Simulation summary

When a Zn vacancy (V$_{Zn}$) in Cu$_{2}$ZnIn$_{2}$S$_{5}$ in No. 8 (in the growth that favours it most) is calculated with r2SCAN with HSE06 band edges (remark: further charges may be stable), the formation energy for E$_{F}$ in the middle of the band gap is 0.47 eV.